{"compound": "C14 Os₂Y", "method": "PET-OMATPES (a learned potential that was trained on r2SCAN), at its own relaxed structure and not DFT's", "conventional cell volume [Å³]": 215.4, "number of atoms in the cell": 12}
{"compound": "CuAl2-type FeGe₂", "method": "GGA-PBEsol", "volume of the unit cell [Å³]": 164.9, "number of atoms in the cell": 12}
{"compound": "Ca₂K₂I₅Br", "space_group": "P1", "method": "r2SCAN+rVV10", "cell volume [Å³]": 422.9, "number of atoms in the cell": 10}
{"compound": "In₃Au₈Ge₂", "space_group": "C2/m", "method": "r²SCAN", "conventional cell volume [Å³]": 534.6, "number of formula units Z": 2}
{"compound": "ReSTe", "space_group": "F4̄3m", "method": "GGA-PBE", "conventional cell volume [Å³]": 1056, "number of atoms in the cell": 48}
{"compound": "GaDy₄SbS₉", "space_group": "Aea2", "method": "SCAN", "unit cell volume (120 atoms) [Å³]": 2605}
{"compound": "Rh₃YC", "space_group": "Pm3̄m", "method": "r²SCAN", "cell volume V (5 atoms) [Å³]": 71.65}
{"compound": "Hg₂SeAt", "space_group": "C2", "method": "r2SCAN+rVV10", "volume of the unit cell [Å³]": 544.2, "number of formula units Z": 4}